Simulation summary

Task: estimate the DFT (PBEsol) result for Tl4S5Te (I4/m).
Answer: density of states within about 0.2 eV of the Fermi level 0.516 states/eV per atom